compound & space group & theory & result \\
\hline
Sc2HfAlN & P4/mmm & r2SCAN & unscreened Drude plasma frequency ħω_p 3.99 eV; minimum unscreened plasma energy over polarizations 3.92 eV; opaque-surface solar absorptance α$_{sol}$ 51 %; visible transmittance T$_{vis}$ at a film thickness of 10 nm 16 %; width of the hyperbolic region 0.00 eV \\
monoclinic barium palladium copper germanide Ba$_{2}$Pd$_{6}$CuGe & C2/m & r2SCAN & unscreened Drude plasma frequency ħω_p 3.27 eV; minimum unscreened plasma energy over polarizations 2.89 eV; opaque-surface solar absorptance α$_{sol}$ 48 %; visible transmittance T$_{vis}$ at a film thickness of 10 nm 24 %; width of the hyperbolic region 0.00 eV; mean imaginary part of the interband dielectric function from 800 to 2500 nm 19 \\
PtRuMg4Si2 & P-6m2 & r2SCAN & unscreened Drude plasma frequency ħω_p 4.91 eV; minimum unscreened plasma energy over polarizations 0.54 eV; lowest plasmon energy 16.87 eV; opaque-surface solar absorptance α$_{sol}$ 47 %; width of the hyperbolic region 0.44 eV \\
orthorhombic titanium zinc silicide Ti$_{2}$Zn$_{5}$Si & Pbam & r2SCAN & unscreened Drude plasma frequency ħω_p 3.76 eV; minimum unscreened plasma energy over polarizations 3.36 eV; lowest plasmon energy 15.54 eV; opaque-surface solar absorptance α$_{sol}$ 46 %; visible transmittance T$_{vis}$ at a film thickness of 10 nm 24 %; width of the hyperbolic region 0.00 eV \\
monoclinic Au$_{2}$CuAl intermetallic & Cm & r2SCAN & unscreened Drude plasma frequency ħω_p 7.46 eV; minimum unscreened plasma energy over polarizations 6.89 eV; −Re(ε)/Im(ε) at a wavelength of 633 nm 0.94; opaque-surface solar absorptance α$_{sol}$ 28 %; visible transmittance T$_{vis}$ at a film thickness of 10 nm 30 %; width of the hyperbolic region 0.00 eV \\
triclinic As$_{4}$RhSi$_{4}$ & P1 & r2SCAN & unscreened Drude plasma frequency ħω_p 3.05 eV; minimum unscreened plasma energy over polarizations 2.62 eV; lowest plasmon energy 18.69 eV; opaque-surface solar absorptance α$_{sol}$ 60 %; visible transmittance T$_{vis}$ at a film thickness of 10 nm 38 %; width of the hyperbolic region 0.00 eV \\
tetragonal Ba$_{2}$Bi intermetallic & I4/mmm & r2SCAN+rVV10 & unscreened Drude plasma frequency ħω_p 1.91 eV; minimum unscreened plasma energy over polarizations 0.53 eV; lowest plasmon energy 8.97 eV; opaque-surface solar absorptance α$_{sol}$ 66 %; visible transmittance T$_{vis}$ at a film thickness of 10 nm 35 %; width of the hyperbolic region 0.22 eV \\
orthorhombic La$_{3}$Cu$_{9}$Ga$_{2}$ intermetallic & Immm & r2SCAN & unscreened Drude plasma frequency ħω_p 3.47 eV; minimum unscreened plasma energy over polarizations 3.08 eV; lowest plasmon energy 12.90 eV; −Re(ε)/Im(ε) at a wavelength of 633 nm 0.51; opaque-surface solar absorptance α$_{sol}$ 35 %; visible transmittance T$_{vis}$ at a film thickness of 10 nm 27 % \\
Sc2RhZn & Pmma & r2SCAN & unscreened Drude plasma frequency ħω_p 4.15 eV; minimum unscreened plasma energy over polarizations 3.21 eV; lowest plasmon energy 12.88 eV; −Re(ε)/Im(ε) at a wavelength of 633 nm 0.31; opaque-surface solar absorptance α$_{sol}$ 43 %; visible transmittance T$_{vis}$ at a film thickness of 10 nm 39 % \\
tetragonal Ba$_{2}$Rh$_{3}$PdBi$_{4}$ intermetallic & P$\bar{4}$m2 & r2SCAN+rVV10 & unscreened Drude plasma frequency ħω_p 3.77 eV; minimum unscreened plasma energy over polarizations 2.34 eV; lowest plasmon energy 10.75 eV; −Re(ε)/Im(ε) at a wavelength of 633 nm 0.37; opaque-surface solar absorptance α$_{sol}$ 44 %; visible transmittance T$_{vis}$ at a film thickness of 10 nm 48 % \\
monoclinic vanadium gallium carbide V$_{8}$GaC$_{4}$ & C2/m & r2SCAN & unscreened Drude plasma frequency ħω_p 2.37 eV; minimum unscreened plasma energy over polarizations 1.90 eV; opaque-surface solar absorptance α$_{sol}$ 42 %; visible transmittance T$_{vis}$ at a film thickness of 10 nm 21 %; mean imaginary part of the interband dielectric function from 800 to 2500 nm 43 \\
hexagonal neodymium platinum antimonide NdPtSb & P6$_{3}$mc & r2SCAN & unscreened Drude plasma frequency ħω_p 2.18 eV; minimum unscreened plasma energy over polarizations 1.58 eV; lowest plasmon energy 13.77 eV; opaque-surface solar absorptance α$_{sol}$ 50 %; visible transmittance T$_{vis}$ at a film thickness of 10 nm 28 %; width of the hyperbolic region 0.00 eV \\
Ti2Be17 & R-3m & r2SCAN & unscreened Drude plasma frequency ħω_p 3.93 eV; lowest plasmon energy 19.41 eV; −Re(ε)/Im(ε) at a wavelength of 633 nm 0.00; opaque-surface solar absorptance α$_{sol}$ 44 %; visible transmittance T$_{vis}$ at a film thickness of 10 nm 26 %; width of the hyperbolic region 0.00 eV \\
Ti4PdCu & Cmmm & r2SCAN & unscreened Drude plasma frequency ħω_p 3.61 eV; minimum unscreened plasma energy over polarizations 3.42 eV; lowest plasmon energy 13.85 eV; −Re(ε)/Im(ε) at a wavelength of 633 nm 0.13; opaque-surface solar absorptance α$_{sol}$ 39 %; visible transmittance T$_{vis}$ at a film thickness of 10 nm 17 % \\
tetragonal Ca$_{2}$NiPt$_{4}$Sn$_{3}$ intermetallic & P$\bar{4}$m2 & r2SCAN & unscreened Drude plasma frequency ħω_p 3.56 eV; minimum unscreened plasma energy over polarizations 2.65 eV; lowest plasmon energy 13.59 eV; −Re(ε)/Im(ε) at a wavelength of 633 nm 0.49; opaque-surface solar absorptance α$_{sol}$ 39 %; visible transmittance T$_{vis}$ at a film thickness of 10 nm 33 % \\
Zr2Te3 & C2/m & r2SCAN+rVV10 & unscreened Drude plasma frequency ħω_p 3.35 eV; minimum unscreened plasma energy over polarizations 2.68 eV; lowest plasmon energy 17.29 eV; opaque-surface solar absorptance α$_{sol}$ 57 %; visible transmittance T$_{vis}$ at a film thickness of 10 nm 51 %; width of the hyperbolic region 0.00 eV \\
orthorhombic zirconium palladium phosphide ZrPdP & Pnma & r2SCAN & unscreened Drude plasma frequency ħω_p 2.62 eV; minimum unscreened plasma energy over polarizations 2.29 eV; lowest plasmon energy 18.71 eV; opaque-surface solar absorptance α$_{sol}$ 50 %; visible transmittance T$_{vis}$ at a film thickness of 10 nm 23 %; width of the hyperbolic region 0.00 eV \\
hexagonal manganese nickel silicide MnNiSi & P$\bar{6}$2m & r2SCAN & unscreened Drude plasma frequency ħω_p 2.88 eV; minimum unscreened plasma energy over polarizations 2.57 eV; lowest plasmon energy 19.60 eV; opaque-surface solar absorptance α$_{sol}$ 46 %; visible transmittance T$_{vis}$ at a film thickness of 10 nm 26 %; width of the hyperbolic region 0.00 eV \\
trigonal cesium silver barium bromide Cs$_{3}$Ag$_{2}$BaBr$_{9}$ & P$\bar{3}$m1 & r2SCAN+rVV10 & unscreened Drude plasma frequency ħω_p 1.02 eV; minimum unscreened plasma energy over polarizations 0.85 eV; lowest plasmon energy 1.40 eV; transparency bandwidth above the plasmon resonance 0.00 eV; opaque-surface solar absorptance α$_{sol}$ 79 %; visible transmittance T$_{vis}$ at a film thickness of 10 nm 93 % \\
monoclinic yttrium scandium sulfide YSc$_{4}$S$_{4}$ & C2/m & r2SCAN & unscreened Drude plasma frequency ħω_p 3.04 eV; minimum unscreened plasma energy over polarizations 2.60 eV; lowest plasmon energy 18.35 eV; −Re(ε)/Im(ε) at a wavelength of 633 nm 0.97; opaque-surface solar absorptance α$_{sol}$ 37 %; visible transmittance T$_{vis}$ at a film thickness of 10 nm 45 % \\
rhombohedral magnesium silver antimonide MgAg$_{4}$Sb$_{2}$ & R$\bar{3}$m & r2SCAN & unscreened Drude plasma frequency ħω_p 3.39 eV; minimum unscreened plasma energy over polarizations 3.09 eV; lowest plasmon energy 11.00 eV; opaque-surface solar absorptance α$_{sol}$ 47 %; visible transmittance T$_{vis}$ at a film thickness of 10 nm 15 %; width of the hyperbolic region 0.00 eV \\
NiPt2Ag & R3m & r2SCAN & unscreened Drude plasma frequency ħω_p 6.93 eV; minimum unscreened plasma energy over polarizations 5.36 eV; lowest plasmon energy 23.34 eV; −Re(ε)/Im(ε) at a wavelength of 633 nm 0.63; opaque-surface solar absorptance α$_{sol}$ 30 %; visible transmittance T$_{vis}$ at a film thickness of 10 nm 27 % \\
LaPt3Ge & P4mm & r2SCAN & unscreened Drude plasma frequency ħω_p 4.42 eV; minimum unscreened plasma energy over polarizations 3.98 eV; lowest plasmon energy 12.89 eV; −Re(ε)/Im(ε) at a wavelength of 633 nm 0.35; opaque-surface solar absorptance α$_{sol}$ 41 %; visible transmittance T$_{vis}$ at a film thickness of 10 nm 27 % \\
trigonal hafnium titanium carbide HfTiC & P3m1 & r2SCAN & unscreened Drude plasma frequency ħω_p 3.61 eV; minimum unscreened plasma energy over polarizations 2.62 eV; lowest plasmon energy 16.90 eV; −Re(ε)/Im(ε) at a wavelength of 633 nm 0.01; opaque-surface solar absorptance α$_{sol}$ 52 %; visible transmittance T$_{vis}$ at a film thickness of 10 nm 44 % \\
rhombohedral PScTeY & R3m & r2SCAN & unscreened Drude plasma frequency ħω_p 2.98 eV; minimum unscreened plasma energy over polarizations 1.41 eV; lowest plasmon energy 0.92 eV; interband threshold energy E$_{ib}$ 1.00 eV; transparency bandwidth above the plasmon resonance 0.09 eV; opaque-surface solar absorptance α$_{sol}$ 63 % \\
ScCoBC & P4/nmm & r2SCAN & unscreened Drude plasma frequency ħω_p 2.82 eV; minimum unscreened plasma energy over polarizations 1.17 eV; lowest plasmon energy 13.10 eV; opaque-surface solar absorptance α$_{sol}$ 47 %; visible transmittance T$_{vis}$ at a film thickness of 10 nm 28 %; width of the hyperbolic region 0.00 eV \\
monoclinic PtAg$_{4}$Au$_{3}$ intermetallic & C2/m & r2SCAN & unscreened Drude plasma frequency ħω_p 7.21 eV; minimum unscreened plasma energy over polarizations 6.74 eV; −Re(ε)/Im(ε) at a wavelength of 633 nm 1.1; opaque-surface solar absorptance α$_{sol}$ 26 %; visible transmittance T$_{vis}$ at a film thickness of 10 nm 39 %; width of the hyperbolic region 0.00 eV \\
tetragonal CoNi$_{2}$Pt intermetallic & I$\bar{4}$m2 & r2SCAN & unscreened Drude plasma frequency ħω_p 5.93 eV; minimum unscreened plasma energy over polarizations 5.78 eV; −Re(ε)/Im(ε) at a wavelength of 633 nm 0.34; opaque-surface solar absorptance α$_{sol}$ 30 %; visible transmittance T$_{vis}$ at a film thickness of 10 nm 15 %; width of the hyperbolic region 0.00 eV \\
orthorhombic ScCoCu intermetallic & Imma & r2SCAN & unscreened Drude plasma frequency ħω_p 3.53 eV; minimum unscreened plasma energy over polarizations 3.39 eV; lowest plasmon energy 12.65 eV; −Re(ε)/Im(ε) at a wavelength of 633 nm 0.12; opaque-surface solar absorptance α$_{sol}$ 39 %; visible transmittance T$_{vis}$ at a film thickness of 10 nm 21 % \\
orthorhombic BaFP & Cmcm & r2SCAN & unscreened Drude plasma frequency ħω_p 3.26 eV; minimum unscreened plasma energy over polarizations 0.07 eV; lowest plasmon energy 2.48 eV; transparency bandwidth above the plasmon resonance 0.40 eV; opaque-surface solar absorptance α$_{sol}$ 64 % \\
C14 CeOs2 & P63/mmc & r2SCAN & unscreened Drude plasma frequency ħω_p 3.25 eV; minimum unscreened plasma energy over polarizations 2.94 eV; lowest plasmon energy 14.00 eV; opaque-surface solar absorptance α$_{sol}$ 35 %; visible transmittance T$_{vis}$ at a film thickness of 10 nm 12 %; width of the hyperbolic region 0.00 eV \\
SrMg3Ir & Pm-3m & r2SCAN & unscreened Drude plasma frequency ħω_p 4.74 eV; lowest plasmon energy 9.45 eV; opaque-surface solar absorptance α$_{sol}$ 51 %; visible transmittance T$_{vis}$ at a film thickness of 10 nm 36 %; mean imaginary part of the interband dielectric function from 800 to 2500 nm 5.5 \\